Simulation summary

According to PET-OMat-S (machine-learned potential), FeRh₂In (space group P4/mmm) has a conventional cell volume (Z = 1) of 60.91 Å³.
According to r2SCAN, TbTh₃₁ (space group Pm-3m) has a conventional cell volume of 1029 Å³ and a number of formula units Z of 1.